formula	space group	theory	result
In2O3	R-3	MACE-MPA-0+D3(BJ) (machine-learned potential)	cell volume (hexagonal axes) 412.7 Å³; number of formula units Z 6; volume per atom 13.76 Å³
Ca2Au17	R-3m, #166	r2SCAN+rVV10	cell volume (hexagonal axes, Z = 3) 1098 Å³; volume per atom 19.26 Å³
C2ZnN2Se2	P2_1/c, #14	rVV10	cell volume (14 atoms) 272.5 Å³
NaCrSe2	R-3m	WC	cell volume (hexagonal axes) 243.5 Å³; number of formula units Z 3
PbMg4Te2SSe2	Cm	SOGGA	cell volume (20 atoms) 463.3 Å³
KCuSc2S4	Cmcm	DFT-HSE06	cell volume 649.3 Å³; number of formula units Z 4; volume per atom 20.29 Å³
C12H8AuN5O3	C2, #5	r2SCAN+D3(BJ)	cell volume 652.9 Å³; number of atoms in the cell 58
CoSi	Pnma, #62	PET-OMat-S (machine-learned potential)	cell volume (8 atoms) 93.57 Å³
Hf4ZrSSe9	P3m1, #156	HSE06+D3(BJ)	cell volume 352.0 Å³; number of formula units Z 1
MoAg	P-6m2, #187	MACE-MPA-0 (machine-learned potential)	cell volume 32.97 Å³; number of atoms in the cell 2
Ti2MoCoIr2Si3	Amm2	PET-OMat-S (machine-learned potential)	cell volume 251.6 Å³; number of formula units Z 2; volume per atom 13.98 Å³
TaNbWC2	P2/m, #10	DFT-r2SCAN	cell volume 123.7 Å³; number of formula units Z 2
LiLaCdAs2	Pmmm, #47	PET-OMat-S (machine-learned potential)	cell volume (5 atoms) 111.2 Å³
Ga4TeSe3	P6_3mc, #186	r2SCAN+rVV10	cell volume 415.2 Å³; number of atoms in the cell 16; volume per atom 25.95 Å³
CuZn2AlS4	I-42m	r2SCANh	cell volume 303.5 Å³; number of atoms in the cell 16; volume per atom 18.97 Å³
RbAgH2I4	I222, #23	MACE-MPA-0 (machine-learned potential)	cell volume (16 atoms) 580.5 Å³; volume per atom 36.28 Å³
LuInTeSe	Cm, #8	PET-OMAD-S (machine-learned potential)	cell volume 694.9 Å³; number of formula units Z 6
RbLi4NbO5	P-1, #2	DFT-r2SCAN	cell volume 244.6 Å³; number of atoms in the cell 22
Ga4Te2SeS	P3m1, #156	PBE+D3(BJ)	cell volume (8 atoms) 211.6 Å³
MgCd2Hg2Te5	R3m	PET-OMat-S (machine-learned potential)	cell volume (hexagonal axes, 30 atoms) 1086 Å³; volume per atom 36.22 Å³
V4CrFe	P4/mmm, #123	DFT-PBEsol	cell volume 72.03 Å³; number of atoms in the cell 6
InGaSe2	I222	DFT-PBE	cell volume 424.9 Å³; number of formula units Z 4
fluorite-type PtAl2	-	DFT-PBE	cell volume (12 atoms) 210.0 Å³; volume per atom 17.50 Å³
Ga5AlAs5Bi	P3m1, #156	MACE-MPA-0 (machine-learned potential)	cell volume 300.5 Å³; number of formula units Z 1